| compound | symmetry | system | functional | result |
|---|---|---|---|---|
| YBS3 | P21/c | at 600 K | DFT-r2SCAN | single-grain lattice thermal conductivity κ_l (a axis, 100 nm grain) 1.0 W m-1 K-1; b-axis lattice thermal conductivity of a single 100 nm grain 1.1 W m-1 K-1; lattice thermal conductivity along the c axis within a single 100 nm grain 1.2 W m-1 K-1 |
| MoTaS2Te2 | P3m1 | - | rev-vdW-DF2 | ΔE_f -0.60 eV atom⁻¹ |